DFT results

Si2CSn (space group Fmm2) was studied in r2SCAN, where its volume of the conventional unit cell (16 atoms) equals 298.5 Å³ and its volume per atom equals 18.65 Å³. Within r2SCAN, CsRb<sub>2</sub>Ag<sub>3</sub>Sb<sub>2</sub> (space group R-3m) is found to have a volume of the conventional unit cell (hexagonal axes, Z = 3) of 838.2 Å³ and a volume per atom of 34.92 Å³. Within PBEsol, Pb<sub>2</sub>TiSnO<sub>6</sub> (space group Pmm2) is found to have a volume of the conventional unit cell of 131.4 Å³ and a number of atoms in the cell of 10. Within r2SCAN, Ti<sub>4</sub>Au<sub>4</sub>AlTl<sub>3</sub> (space group P-43m) is found to have a volume of the conventional unit cell of 247.7 Å³ and a number of formula units Z of 1. Within rVV10, A15 V<sub>3</sub>Sn is found to have a volume of the conventional unit cell of 123.4 Å³ and a number of formula units Z of 2. Within r2SCAN+rVV10, SrTlSb (space group Pnma) is found to have a volume of the conventional unit cell of 394.0 Å³ and a number of atoms in the cell of 12. RhPtO<sub>4</sub> (space group Cmmm) was studied in PBEsol, where its volume of the conventional unit cell equals 126.5 Å³ and its number of formula units Z equals 2. Ti<sub>4</sub>CN<sub>3</sub> (space group R-3m) was studied in PBEsol, where its volume of the conventional unit cell (hexagonal axes) equals 226.5 Å³ and its number of formula units Z equals 3. Within r2SCAN, HfZrRu<sub>2</sub>Sb<sub>2</sub> (space group P-4m2) is found to have a volume of the conventional unit cell (6 atoms) of 125.0 Å³. Within r2SCAN, Zn<sub>3</sub>InAlO<sub>6</sub> (space group R3m) is found to have a volume of the conventional unit cell (hexagonal axes, 33 atoms) of 377.8 Å³ and a volume per atom of 11.45 Å³. LaTiN<sub>2</sub> (space group Pmmn) was studied in r2SCAN, where its volume of the conventional unit cell (Z = 2) equals 111.9 Å³. Within r2SCAN, Li3Cu2Be (space group Pmm2) is found to have a volume of the conventional unit cell (6 atoms) of 79.62 Å³. Within PBEsol, Gd<sub>3</sub>Te<sub>2</sub>Se (space group P-3m1) (remark: not the ground state) is found to have a volume of the conventional unit cell of 163.6 Å³, a number of formula units Z of 1 and a volume per atom of 27.26 Å³. Within BEEF-vdW, KBiHf<sub>2</sub>O<sub>6</sub> (space group R3) is found to have a volume of the conventional unit cell (hexagonal axes, Z = 3) of 433.4 Å³ and a volume per atom of 14.45 Å³. Within r2SCAN, Pt<sub>4</sub>Bi<sub>3</sub>SbSe<sub>4</sub> (space group Cm) is found to have a volume of the conventional unit cell of 564.8 Å³, a number of atoms in the cell of 24 and a volume per atom of 23.53 Å³. niobium monoarsenide (NbAs) (space group I4<sub>1</sub>md) was studied in r2SCAN, where its volume of the conventional unit cell (8 atoms) equals 140.6 Å³.